First-principles data

## tetragonal scandium niobate (I4_1md)
G0W0 with the Bethe-Salpeter equation (from r2SCAN) results
lowest direct exciton energy (G0W0+BSE): 3.90 eV
calculated binding energy of the exciton associated with the optical gap: 0.65 eV